First-principles data

[SOGGA] LaScMo10 (I4/mmm): cell volume V = 394.4 Å³, number of atoms in the cell = 24
[PET-OMAD-S (machine-learned potential)] BaAlCuAs2 (I-4m2): unit cell volume = 214.6 Å³, number of formula units Z = 2
[HISS] TaRuFeTl (F-43m): volume of the unit cell (16 atoms) = 243.6 Å³
[r²SCAN] Rb2MgH4 (I4/mmm): volume of the unit cell (14 atoms) = 242.3 Å³
[r²SCAN] RbCaAsO4 (Cmcm): unit-cell volume = 441.0 Å³, number of formula units Z = 4
[PBEsol] CuBS2 (P2_1): volume of the unit cell = 121.3 Å³, number of atoms in the cell = 8
[PBEsol] aluminum tantalate (I4_1/a): cell volume = 229.1 Å³, number of atoms in the cell = 24, volume per atom = 9.545 Å³
[LDA] NaInSe2 (C2/m): unit cell volume (Z = 2) = 182.2 Å³
[r²SCAN] LaNi4B4 (P4_2/n): unit cell volume = 196.4 Å³, number of formula units Z = 2
[r2SCAN+rVV10] Sc5Si2Te (I4/mcm): volume of the unit cell = 655.0 Å³, number of atoms in the cell = 32
[r2SCAN+rVV10] SrY3As3 (P4/mmm): unit cell volume (Z = 1) = 200.2 Å³, volume per atom = 28.60 Å³
[MACE-MPA-0 (machine-learned potential)] Ga2PC2 (I4/mmm) (remark: doubtful: it relaxed to a cell whose proportions differ from the given one's by over 8%): unit cell volume = 123.4 Å³, number of atoms in the cell = 10, volume per atom = 12.34 Å³
[PET-OMAD-S (machine-learned potential)] Mg2LuAs2 (P-3m1): conventional cell volume = 107.8 Å³, number of formula units Z = 1
[r²SCAN] Mn2FeCo2 (R-3m): volume of the unit cell (hexagonal axes, 15 atoms) = 182.0 Å³
[PBEsol] HoAu2 (I4/mmm): volume of the unit cell (6 atoms) = 119.2 Å³, volume per atom = 19.86 Å³
[r²SCAN] Ru3In2B2 (Cmmm): unit cell volume = 183.5 Å³, number of atoms in the cell = 14, volume per atom = 13.11 Å³
[rVV10] RbOs2O6 (Fd-3m): volume of the unit cell = 1076 Å³, number of atoms in the cell = 72
[r²SCAN] ZnAl10O16 (R3m): conventional cell volume (hexagonal axes) = 751.7 Å³, number of atoms in the cell = 81
[r²SCAN] ScAgF4 (P2_1/c): unit cell volume = 171.2 Å³, number of formula units Z = 2
[r²SCAN] Mg7Cd2Fe21O39N (Cm): unit cell volume = 1526 Å³, number of formula units Z = 2
[PBE+U] CdMnS2 (Cm): unit cell volume = 196.9 Å³, number of formula units Z = 2
[PET-MAD-S 1.6 (machine-learned potential)] AgBiSeF2 (Cmcm): conventional cell volume (20 atoms) = 431.7 Å³, volume per atom = 21.58 Å³
[PET-OMat-S (machine-learned potential)] Cd4PbS5 (R3m): volume of the conventional unit cell (hexagonal axes, 30 atoms) = 837.1 Å³
[LDA] K2ZrTaN6 (Fm-3m): conventional cell volume (40 atoms) = 577.4 Å³, volume per atom = 14.43 Å³
[r²SCAN] KMg4Bi3 (R-3m): unit cell volume (hexagonal axes) = 772.6 Å³, number of formula units Z = 3, volume per atom = 32.19 Å³
[SevenNet-l3i5 (machine-learned potential)] Ba3SrNb2O9 (P-3m1): unit cell volume = 246.1 Å³, number of formula units Z = 1
[PBE] CdSnHg2S4 (P4/mmm): volume of the conventional unit cell = 179.9 Å³, number of formula units Z = 1
[r²SCAN] Gd2OsH6 (Fm-3m): cell volume V (Z = 4) = 380.2 Å³
[PBEsol] YZrNi4Al2 (P-6m2): cell volume (Z = 1) = 120.8 Å³
[PBEsol] Y3ScO (Pm-3m): unit-cell volume = 110.6 Å³, number of atoms in the cell = 5
[r2SCAN+rVV10] HgIn2SiSe4S2 (P-4): unit cell volume (20 atoms) = 531.6 Å³
[LDA] Ta2O5 (Cmmm): volume of the conventional unit cell (14 atoms) = 187.8 Å³, volume per atom = 13.41 Å³